First-principles data

TaAs (space group I41md); DFT (r2SCAN); minimum tantalum–arsenic bond distance d_min 2.61 angstrom
PtCrTiO6 (space group P42nm); DFT (r2SCAN); minimum chromium–oxygen bond distance d_min 1.90 angstrom; minimum titanium–oxygen bond distance d_min 1.93 angstrom; minimum platinum–oxygen bond distance d_min 1.98 angstrom
C14H8F12FeP2 (space group C2/c); r2SCAN+rVV10; minimum carbon–hydrogen bond distance d_min 1.08 angstrom; minimum carbon–fluorine bond distance d_min 1.34 angstrom; NN C–C separation 1.42 angstrom; minimum carbon–phosphorus bond distance d_min 1.79 angstrom; minimum iron–carbon bond distance d_min 2.02 angstrom
BaPtSbO6 (space group P312); DFT (r2SCAN); minimum platinum–oxygen bond distance d_min 1.98 angstrom; minimum antimony–oxygen bond distance d_min 2.00 angstrom; minimum barium–oxygen bond distance d_min 2.69 angstrom
Pd8Cu2Al (space group C2/m); DFT (r2SCAN); minimum palladium–copper bond distance d_min 2.63 angstrom; minimum palladium–aluminum bond distance d_min 2.65 angstrom
SrYCuTe3 (space group P21/m); r2SCAN+rVV10; minimum copper–tellurium bond distance d_min 2.65 angstrom; minimum yttrium–tellurium bond distance d_min 3.00 angstrom; minimum strontium–tellurium bond distance d_min 3.33 angstrom
Nb2VRh9 (space group P4/mmm); DFT (r2SCAN); NN Rh–Rh separation 2.66 angstrom; minimum vanadium–rhodium bond distance d_min 2.66 angstrom; minimum niobium–rhodium bond distance d_min 2.71 angstrom
AgNb2F12 (space group P-1); r2SCAN+rVV10; minimum niobium–fluorine bond distance d_min 1.84 angstrom; minimum silver–fluorine bond distance d_min 2.10 angstrom
pyrochlore Sm2Ru2O7; DFT (r2SCAN); minimum ruthenium–oxygen bond distance d_min 2.01 angstrom; minimum samarium–oxygen bond distance d_min 2.23 angstrom
C15H16IN3O5 (space group P-1); r2SCAN+rVV10; minimum hydrogen–oxygen bond distance d_min 0.97 angstrom; minimum carbon–hydrogen bond distance d_min 1.08 angstrom; minimum carbon–oxygen bond distance d_min 1.21 angstrom; NN N–N separation 1.30 angstrom; minimum carbon–nitrogen bond distance d_min 1.35 angstrom; NN C–C separation 1.39 angstrom
Rb2NaVS4 (space group Fddd); r2SCAN+rVV10; minimum vanadium–sulfur bond distance d_min 2.16 angstrom; minimum sodium–sulfur bond distance d_min 2.69 angstrom; minimum rubidium–sulfur bond distance d_min 3.33 angstrom
Nb3Fe5B2 (space group P4/mbm); DFT (r2SCAN); minimum iron–boron bond distance d_min 2.10 angstrom; minimum niobium–iron bond distance d_min 2.53 angstrom; minimum niobium–boron bond distance d_min 2.54 angstrom
La3FeGaS7 (space group P63); DFT (r2SCAN); minimum gallium–sulfur bond distance d_min 2.24 angstrom; minimum iron–sulfur bond distance d_min 2.52 angstrom; minimum lanthanum–sulfur bond distance d_min 2.88 angstrom
Ba3Ge2Si (space group Pnma); DFT (r2SCAN); minimum germanium–silicon bond distance d_min 2.47 angstrom; minimum barium–silicon bond distance d_min 3.24 angstrom; minimum barium–germanium bond distance d_min 3.26 angstrom
DyTl (space group Pm-3m); DFT (r2SCAN); minimum dysprosium–thallium bond distance d_min 3.26 angstrom
U2RhC2 (space group I4/mmm); DFT (r2SCAN); minimum rhodium–carbon bond distance d_min 2.14 angstrom; minimum uranium–carbon bond distance d_min 2.31 angstrom
Pu2Cl5 (space group C2/c); r2SCAN+rVV10; minimum plutonium–chlorine bond distance d_min 2.81 angstrom
Mn6NiPdN2 (space group P4/mmm); DFT (r2SCAN); minimum manganese–nitrogen bond distance d_min 1.93 angstrom; minimum manganese–nickel bond distance d_min 2.72 angstrom; minimum manganese–palladium bond distance d_min 2.79 angstrom
Mn2P3 (space group C2/m); DFT (r2SCAN); NN P–P separation 2.22 angstrom; minimum manganese–phosphorus bond distance d_min 2.24 angstrom
TiCl3 (space group C2/m); r2SCAN+U+rVV10; minimum titanium–chlorine bond distance d_min 2.38 angstrom
Y2SnBi (space group Cmcm); r2SCAN+rVV10; minimum yttrium–bismuth bond distance d_min 3.05 angstrom; NN Sn–Sn separation 3.11 angstrom
Ca2AgF6 (space group P42/mnm); DFT (r2SCAN); minimum silver–fluorine bond distance d_min 2.10 angstrom; minimum calcium–fluorine bond distance d_min 2.20 angstrom
MnNi3Ga2 (space group P-3m1); DFT (r2SCAN); minimum nickel–gallium bond distance d_min 2.45 angstrom; minimum manganese–nickel bond distance d_min 2.51 angstrom
Ca2AgIn3 (space group Pmm2); DFT (r2SCAN); minimum silver–indium bond distance d_min 2.78 angstrom; NN In–In separation 2.89 angstrom; minimum calcium–indium bond distance d_min 3.28 angstrom; minimum calcium–silver bond distance d_min 3.29 angstrom